Simulation summary

According to r²SCAN, BaGe(AsO4)2 (space group C2/m, no. 12) has an electron mass (along b) of 0.38 m_e, an electron mass (at 2° from a) of 0.53 m_e and an electron mass (at 2° from the normal to the ab plane) of 0.58 m_e. According to r2SCAN+rVV10, Sr3Pa2MgP6 (space group C2/m, no. 12) has an electron mass (at 3° from [101]) of 0.57 m_e, an electron mass (along b) of 0.68 m_e and an electron mass (at 2° from [10−1]) of 1.2 m_e. At the r2SCAN+rVV10 level, Mg2SiTe4 (space group I-42m) shows an electron mass (in the ab plane) of 0.75 m_e and an electron mass (along c) of 0.55 m_e. According to r2SCAN+rVV10, AgSbSe (space group Pnma, no. 62) has an electron mass (along b) of 0.20 m_e, an electron mass (along c) of 0.42 m_e and an electron mass (along a) of 1.0 m_e. According to r2SCAN+U+rVV10, TiCl2F (space group Immm, no. 71) has an electron mass (along b) of 1.3 m_e and an electron mass (along a) of 1.8 m_e. According to r2SCAN+rVV10, Rb2NaVS4 (space group Fddd) has an electron mass (along a) of 1.4 m_e, an electron mass (along c) of 3.0 m_e and an electron mass (along b) of 6.9 m_e. At the r2SCAN+rVV10 level, C8H10N4NiO6S2 (space group P-1, no. 2) shows an electron mass (at 17° from c) of 10 m_e and an electron mass (at 15° from [1−10]) of 18 m_e. According to r2SCAN+rVV10, NaTlF2 (space group P4/nmm, no. 129) has an electron mass (in the ab plane) of 0.62 m_e and an electron mass (along c) of 0.65 m_e. At the r2SCAN+rVV10 level, NHS2O4Cl2 (space group P21/c, no. 14) shows an electron mass (along b) of 1.2 m_e, an electron mass (at 4° from the normal to the bc plane) of 1.3 m_e and an electron mass (at 4° from c) of 6.3 m_e. At the r2SCAN+rVV10 level, Ba5Hf4S13 (space group I4/mmm, no. 139) shows an electron mass (in the ab plane) of 0.19 m_e. According to r2SCAN+rVV10, K2PmInCl6 (space group R3, no. 146) has an electron mass (in the ab plane) of 3.3 m_e and an electron mass (along c) of 2.8 m_e. According to r2SCAN+rVV10, Ag4HfSe4 (space group I-42m) has an electron mass (in the ab plane) of 0.27 m_e and an electron mass (along c) of 0.32 m_e. According to r2SCAN+rVV10, Tl3At2Br (space group Immm, no. 71) has an electron mass (along a) of 0.28 m_e, an electron mass (along c) of 0.28 m_e and an electron mass (along b) of 0.33 m_e. According to r²SCAN, LiY2MnS5 (space group Cmc21, no. 36) has an electron mass (along c) of 0.63 m_e, an electron mass (along b) of 0.73 m_e and an electron mass (along a) of 0.98 m_e. According to r2SCAN+rVV10, ZnGa2Te3S (space group P1) has an electron mass (at 8° from [10−1]) of 0.17 m_e, an electron mass (at 21° from the normal to the ac plane) of 0.20 m_e and an electron mass (at 25° from [1−11]) of 0.43 m_e. At the r2SCAN+rVV10 level, Rb2InHCl6 (space group Cm, no. 8) shows an electron mass (at 4° from the normal to the bc plane) of 0.48 m_e, an electron mass (along b) of 0.69 m_e and an electron mass (at 4° from c) of 0.81 m_e. According to r2SCAN+U+rVV10, K5MnCl8 (space group Cmmm, no. 65) has an electron mass (along a) of 18 m_e and an electron mass (along c) of 27 m_e. At the r²SCAN level, CuScF5 (space group C2/c) shows an electron mass (at 2° from [101]) of 19 m_e and an electron mass (at 14° from [10−1]) of 33 m_e. According to r2SCAN+U, Ba3Ce2O6 (space group C2/m, no. 12) has an electron mass (at 3° from c) of 1.5 m_e, an electron mass (along b) of 1.5 m_e and an electron mass (at 3° from the normal to the bc plane) of 7.5 m_e. At the r²SCAN level, V2MoO8 (space group C2/m, no. 12) shows an electron mass (along c) of 0.14 m_e and an electron mass (along b) of 0.16 m_e. At the r2SCAN+rVV10 level, Cs4Ca3Cl10 (space group I4/mmm, no. 139) shows an electron mass (in the ab plane) of 0.46 m_e and an electron mass (along c) of 1.2 m_e. According to r²SCAN, Ba2SrTeO6 (space group C2/m, no. 12) has an electron mass (along b) of 0.48 m_e, an electron mass (at 15° from the normal to the ab plane) of 0.50 m_e and an electron mass (at 15° from a) of 0.52 m_e. According to r²SCAN, Li2B6O9F2 (space group Cc, no. 9) has an electron mass (at 10° from a) of 0.57 m_e, an electron mass (along b) of 0.65 m_e and an electron mass (at 10° from the normal to the ab plane) of 0.81 m_e. According to r2SCAN+rVV10, CsK2HgCl5 (space group Immm) has an electron mass (along a) of 0.50 m_e, an electron mass (along b) of 0.82 m_e and an electron mass (along c) of 1.3 m_e.